{"compound": "C4P2F12", "space_group": "P-1", "method": "diffusion Monte Carlo on cohesion (with LDA's fixed nodes)", "cohesive energy by diffusion Monte Carlo [eV per atom]": 4.16}
{"compound": "wadsleyite (Mg2SiO4)", "space_group": "Imma", "method": "diffusion Monte Carlo on cohesion (with LDA's fixed nodes)", "cohesive energy by diffusion Monte Carlo [eV per atom]": 5.792}
{"compound": "CaY2BeO5", "space_group": "Pna2_1", "method": "diffusion Monte Carlo on cohesion (with LDA's fixed nodes)", "cohesive energy by diffusion Monte Carlo [eV per atom]": 6.59}